According to DFT-r2SCAN, In3Nb4Zr2C3 [C2/c] has a maximum ρλ over the transport axes of 48.5 ×10⁻¹⁶ Ω m².
At the DFT-r2SCAN level, Au5Ge2Sb2 [C2/m] shows a maximum ρλ over the transport axes of 27.3 ×10⁻¹⁶ Ω m².
At the DFT-r2SCAN level, LaZrTi [P4/nmm] shows a maximum ρλ over the transport axes of 21.3 ×10⁻¹⁶ Ω m².
At the DFT-r2SCAN level, Ti3PN2 [P63/mmc] shows a maximum ρλ over the transport axes of 10.7 ×10⁻¹⁶ Ω m².